Computed values

[DFT-r2SCAN] ReB3 (P-3m1), (10-11) surface: work function = 4.95 eV
[DFT-r2SCAN] BaPtGa3 (I4mm): absorption of a small sphere in water (400 to 700 nm) = 24 μm²/μm³, absorption of a small sphere in water (700 to 1350 nm) = 4.0 μm²/μm³
[PBEsol+DMFT at 600 K with a fixed double counting] ThNi2Ge2 (I4/mmm): magnetic ions' share of the states at the poorer edge of the gap by DMFT, taken as 0 if there is no gap or a wide band sets it = 0.00 %
[DFT-r2SCAN] Sr2PdPt4Sn3 (P-4m2): resistivity times mean free path along worst axis = 25.5 ×10⁻¹⁶ Ω m²
[r2SCAN and r2SCAN+rVV10] Sr3SnS4 (I4/mmm) (remark: has imaginary modes): electronic permittivity = 7.53, refractive index = 2.74, birefringence = 0.538, reflectance below the gap = 0.217, electronic polarisability = 34.8 Å³ per formula unit, highest polar longitudinal frequency = 286 cm-1
[DFT-r2SCAN] CaMgCuGa (C2/m): reflectance (450 nm) = 58 %, reflectance (550 nm) = 63 %, reflectance (633 nm) = 66 %, reflectance (650 nm) = 67 %
[HSE06 + spin-orbit coupling] MgSTe (6.25% Te)/GaAs heterojunction, (110) orientation, at the in-plane lattice constant of GaAs: hole barrier from the first layer into the second = -1.841 eV, theoretical first layer's gap = 3.644 eV, theoretical second layer's gap = 1.304 eV
[DFT-r2SCAN] U2Ru3Be (R-3m): plasma frequency = 3.17 eV, rms Fermi velocity = 2.45 ×10⁵ m/s, resistivity times mean free path = 14.0 ×10⁻¹⁶ Ω m², lowest plasma frequency = 2.70 eV, highest plasma frequency = 3.95 eV, resistivity times mean free path along best axis = 9.44 ×10⁻¹⁶ Ω m²
[DFT-r2SCAN] Ti6Ge (P31m) (remark: the magnetic order is undecided): magnetic moment = 0.09 μB/atom
[r2SCAN + spin-orbit coupling] Rb2HgSnTe4 (I-42m) (remark: The undoped crystal's own electrons and holes change the coefficient by 10 μV/K or more up to 10¹⁸ per cm³ at 600 K and up to 10¹⁹ at 900 K, and the second set's often at heavier doping and lower temperature too. Those values, of which some even have their sign reversed, hang on the gap, and on giving electrons and holes the same relaxation time. r2SCAN usually makes a gap too narrow. HSE06 gives these bands a gap of 1.00 eV): undoped carriers of each sign (300 K) = 7e+13 per cm³, undoped carriers of each sign (600 K) = 9.1e+16 per cm³, undoped carriers of each sign (900 K) = 1.4e+18 per cm³
[r2SCAN+rVV10 with HSE06 band edges] Cd4BeSe5 (I-4), Se on the Cd site (Se_Cd) (remark: further charges may be stable): transition level above valence band (+2/+1) = 0.15 eV, transition level below conduction band (+2/+1) = 1.82 eV, transition level above valence band (+1/0) = 0.47 eV, transition level below conduction band (+1/0) = 1.51 eV, transition level above valence band (0/-2) = 1.61 eV, transition level below conduction band (0/-2) = 0.37 eV
[DFT-r2SCAN] Rh2AuZn8 (C2/m): width of hyperbolic range = 0.00 eV, mean interband ε2 from 800 to 2500 nm = 40